| crystal | symmetry | case | theory | wavenumber of the lowest-lying optical phonon at the Brillouin zone centre (negative if imaginary) [cm-1] |
|---|---|---|---|---|
| tetragonal B3 N2 P1 | I-4m2, no. 119 | under 6 GPa pressure | GFN1-xTB (tight binding) | 328.5 |